Computed values

At the GW (G0W0 from r2SCAN) level, 6H-zinc selenide shows a calculated band gap of 2.70 eV. When ZnSe (cubic, F-43m) is measured, the band gap is 2.67 eV (300 K). According to HSE12s, the (110) surface of Ag2BiSbSe4 in Imma (14.3 Å film) has a calculated band gap of 0.82 eV. According to PBE0, HgZn4Te5 in R3m (+2% uniaxial strain along [0001]) has a calculated band gap of 1.79 eV. At the r²SCAN level, VWN2 in Pbcm shows a calculated band gap of 0.36 eV. According to HSE, CoGeSi in F-43m, cubic has a calculated band gap of 0.00 eV. According to HSE, CsKFe2Br8 in P-1 has a calculated band gap of 3.04 eV. According to HSE, Ca2GaSbO6 in P21/c has a calculated band gap of 4.28 eV. According to HSE, the (10-10) surface of Y3PdZn3Si2 in P-62m (17.6 Å film) has a calculated band gap of 0.00 eV. According to HSE, Rb2K2OCl2 in I4/mmm has a calculated band gap of 2.13 eV. According to HSE, BaCaRu2Si2 in P4mm has a calculated band gap of 0.00 eV. At the HSE level, C2In12NP3 in P1, triclinic (+2.4% biaxial (001) strain at constant perpendicular cell length) shows a calculated band gap of 0.00 eV. According to mTASK, franklinite (zinc ferrite) (based on the r²SCAN + U crystal structure) has a calculated band gap of 2.26 eV. In experiments on it, the optical gap is 1.92 eV. According to M05, GaHfIrMg in F-43m, cubic has a calculated band gap of 2.57 eV. At the r²SCAN level, AuIn5 in C2/m, monoclinic shows a calculated band gap of 0.00 eV. According to r²SCAN, V2Te3 in P21/m has a calculated band gap of 0.00 eV. At the HSE06 with spin-orbit coupling level, As2Rb2Zr in Ibam, orthorhombic shows a calculated band gap of 1.20 eV.